{"compound": "orthorhombic Al4 Ca1 Ni1", "space_group": "Cmcm, No. 63", "system": "(010)-oriented surface", "method": "DFT (r2SCAN)", "adsorption energy of whole NH3 in r2SCAN [eV]": -0.85}